NbSiAs (space group P4/nmm), n-type carriers
functional: HSE06 + SOC
thermoelectric power (TEP) at room temperature with doping of 1e+18 per cubic centimetre: 2 μV/K
thermoelectric power (TEP) at room temperature with doping of 1e+19 per cubic centimetre: 2 μV/K
thermoelectric power (TEP) at room temperature with doping of 1e+20 per cubic centimetre: -3 μV/K
thermoelectric power (TEP) at room temperature with doping of 1e+21 per cubic centimetre: -31 μV/K

Mo2IrB2 (space group Immm)
functional: r²SCAN
perceptual lightness L*: 82
CIELAB a*: -2
CIELAB b*: 3
chroma in the CIE L*a*b* colour space: 4

corundum-type lutetium(III) sulfide, evaluated at temperature T = 600 K
functional: r²SCAN
Λ_median of heat-carrying phonons: 53 nm
median speed of heat-carrying phonons: 2.2 km/s
τ_median of heat-conducting phonons: 20 ps

La4ZnSn8 (space group Pmm2)
functional: r²SCAN
Vzz(Zn): -0.44 ×10²¹ V/m²
EFG asymmetry parameter η at the Zn site: 0.63
unsigned quadrupole coupling constant (QCC) of Zn: 1.28 MHz
highest zero-field quadrupole resonance frequency of the Zn nuclei: 0.361 MHz

Ca2LaPaN4 (space group P2/m)
functional: r²SCAN
n(La 5d) per atom summed over filled states: 1.6
occupied La 5d band center relative to the valence band maximum: -1.75 eV
n(La 4f) per atom summed over filled states: 0.2
occupied La 4f band center relative to the valence band maximum: -1.04 eV
n(Pa 6d) per atom summed over filled states: 2.1
occupied Pa 6d band center relative to the valence band maximum: -2.12 eV

SrMgSi (space group Pnma), interstitial H atom, under the most favorable growth conditions for the defect
functional: r2SCAN with HSE06 band edges
remark: further charges may be stable
charge-state +1 formation energy (EF at the VB maximum): 0.76 eV
charge-state -1 formation energy (EF at the VB maximum): 0.95 eV

Rh5IrZn6 (space group Cmmm)
functional: r²SCAN
imaginary dielectric function ε2 (interband only) at 0.5 eV: 29
imaginary dielectric function ε2 (interband only) at 0.75 eV: 17
imaginary dielectric function ε2 (interband only) at 1 eV: 11
imaginary dielectric function ε2 (interband only) at 1.25 eV: 8.3
imaginary dielectric function ε2 (interband only) at 1.5 eV: 7.2
imaginary dielectric function ε2 (interband only) at 2 eV: 9.6

La2SiO5 (space group P21/c), holes
functional: r2SCAN + SOC
(PF/τ)_max (300 K): 4.6 ×10¹⁰ W/(m K² s)
(PF/τ)_max (600 K): 6.7 ×10¹⁰ W/(m K² s)
(PF/τ)_max (900 K): 7.5 ×10¹⁰ W/(m K² s)

PtZn2Si (space group P63/mmc), cell parameters taken from PtZn2Al
functional: r²SCAN
average nearest-neighbour interatomic distance: 2.536 Å
average nearest-neighbor distance at the 3-coordinate Si site: 2.435 Å

Sc2AsTe (space group R-3m)
functional: GGA-PBEsol
remark: without LO-TO splitting
highest phonon wavenumber at q = 0 (without LO–TO splitting): 256 cm⁻¹

CdZnGe2P4 (space group I-4), Li at the Cd position, under the most favorable growth conditions for the defect
functional: r2SCAN with HSE06 band edges
formation energy for EF in the middle of the band gap: 0.28 eV

CuInCr4Se8 (space group F-43m), evaluated at temperature T = 600 K
functional: r²SCAN
Λ_median of heat-carrying phonons: 39 nm
median speed of heat-carrying phonons: 2.3 km/s
τ_median of heat-conducting phonons: 15 ps

Mg2LaPrPt2In6 (space group Pmm2)
functional: GGA-PBEsol
enthalpy of formation: -0.6 eV atom⁻¹

δ-AuSn, under biaxial strain of +2.4% in the (0001) plane, other dimensions fixed
functional: HSE
density of electronic states g(E) within roughly 0.2 eV on either side of the Fermi level: 0.329 states/eV per atom
mean Fermi velocity ⟨vF⟩: 11.50 10⁵ m/s
mean in-plane stress (negative in compression): 3.486 GPa

Ta3C (space group R-3m), dilute Si solute
functional: r²SCAN
solution energy of Si on the C site: 2.11 eV
heat of solution of silicon on the carbon sublattice at the solubility limit: 4.04 eV
misfit volume of substitutional silicon on the carbon sublattice: 11.0 Å³

Mg2NiSe4 (space group Imma)
functional: GGA-PBEsol
remark: doubtful: it relaxed to a cell whose proportions differ from the given one's by over 8%
calculated energy gap: 0.0 eV

NiAuSn2 (space group P-3m1)
functional: r2SCAN+rVV10
density: 10.60 g/cm³
energy relative to competing phases: -24 meV atom⁻¹
cohesive energy per atom: 4.09 eV atom⁻¹
density of states at the Fermi level: 0.47 per eV per atom

MnPdS4 (space group Imma)
functional: r²SCAN
second-order elastic constant C44: 34.3 GPa
second-order elastic constant C55: 33.5 GPa
second-order elastic constant C66: 20.4 GPa

NaGaPH (space group P63mc)
functional: DSH
calculated energy gap: 3.1 eV

Fr2PI5 (space group I4mm)
functional: r2SCAN+D3(BJ)-ATM
enthalpy of formation: -1.1 eV atom⁻¹

Tl2CeBr2Cl4 (space group C2/m)
functional: r2SCAN+rVV10
energy above the convex hull: 44 meV atom⁻¹
cohesive energy per atom: 3.62 eV atom⁻¹
density: 5.06 g/cm³
ΔEf with SOC: -1.662 eV atom⁻¹

Ta3Nb2Pt (space group P4/mmm)
functional: r²SCAN
optical dielectric constant (real part, 633 nm): -8.9
imaginary dielectric function ε2(633 nm): 24

PbAuAsO4 (space group P2/c)
functional: r²SCAN
Vzz(Pb): -22.1 ×10²¹ V/m²
EFG asymmetry parameter η at the Pb site: 0.42
Vzz(As): 3.24 ×10²¹ V/m²
EFG asymmetry parameter η at the As site: 0.98
unsigned quadrupole coupling constant (QCC) of As: 24.4 MHz
highest zero-field quadrupole resonance frequency of the As nuclei: 14.0 MHz

La2NiZnC (space group P4/mmm)
functional: r²SCAN
bulk resistivity times mean free path along the axis where the product is largest: 17.0 ×10⁻¹⁶ Ω m²